Computed values

| Crystal | Space group | Method | Result |
|---|---|---|---|
| lacunar spinel Mo<sub>4</sub>AlS<sub>8</sub> | F-43m | DFT-r2SCAN | unit cell volume 937.6 Å³; number of formula units Z 4 |
| SrScB<sub>2</sub>O<sub>6</sub> | R-3 | DFT-r2SCAN | unit cell volume (hexagonal axes, 30 atoms) 366.3 Å³; volume per atom 12.21 Å³ |
| K2TiCl4 | No. 15 | r²SCAN+U | unit cell volume (Z = 12) 2346 Å³ |
| TaSe<sub>4</sub> | P4/mcc | DFT-PBEsol | unit cell volume 220.8 Å³; number of formula units Z 2 |
| ZnCd<sub>2</sub>MgS<sub>4</sub> | P3m1 | revPBE | unit cell volume 198.0 Å³; number of formula units Z 1 |
| SrIn2 | P4/nmm | DFT-r2SCAN | unit cell volume 188.2 Å³; number of formula units Z 2 |
| CrIn<sub>2</sub>F<sub>4</sub> | I4/mmm | r²SCAN+rVV10 | unit cell volume 236.6 Å³; number of atoms in the cell 14 |
| UPd5Al2 | I4/mmm | DFT (LDA) | unit cell volume 243.4 Å³; number of formula units Z 2; volume per atom 15.21 Å³ |
| L12 Pd<sub>3</sub>Ti | - | SCAN | unit cell volume 58.38 Å³; number of atoms in the cell 4; volume per atom 14.59 Å³ |
| CaMg14FeO16 | Pmmm | r²SCAN+U | unit cell volume (32 atoms) 310.4 Å³ |
| Ti6Mn4CoPd | I4/mmm | DFT-PBEsol | unit cell volume (24 atoms) 313.9 Å³; volume per atom 13.08 Å³ |
| Cu<sub>2</sub>Ba<sub>3</sub>Si<sub>4</sub> | C2/m | DFT-r2SCAN | unit cell volume (Z = 2) 454.9 Å³; volume per atom 25.27 Å³ |
| ZnSnO<sub>2</sub> | R3m | MACE-MPA-0 (machine-learned potential) | unit cell volume (hexagonal axes) 199.1 Å³; number of formula units Z 3 |
| VRuO<sub>4</sub> | Cmmm | DFT-r2SCAN | unit cell volume 121.6 Å³; number of atoms in the cell 12 |
| NbLaPb<sub>2</sub>O<sub>6</sub> | Pmm2 | MACE-MPA-0 (machine-learned potential) | unit cell volume (Z = 1) 182.4 Å³ |
| ZnBe<sub>3</sub>CuPt | R3m | DFT-r2SCAN | unit cell volume (hexagonal axes) 187.7 Å³; number of formula units Z 3; volume per atom 10.43 Å³ |